Simulation summary

DD-RSH-CAM with spin-orbit coupling run on Ge2P2S6 (Pc) finished: calculated bandgap difference (lowest direct − fundamental, DD-RSH-CAM) = 0.07 eV
r²SCAN+rVV10, from the Fermi surface run on Hf2In3CCl2 (P-3m1) finished: directionally averaged Drude plasma energy = 4.92 eV
PBE run on NaScSe2 (R-3m) finished: mass per unit volume = 4.00 g/cm3, E_hull (compound itself excluded from the hull) = -115 meV/atom, energy of cohesion = 4.20 eV atom⁻¹
PBEsol run on niobium hemicarbide (P-3m1) finished: product of resistivity and electron mean free path in the ab plane = 19.44 10⁻¹⁶ Ω m², (ρλ)_c = 19.56 10⁻¹⁶ Ω m²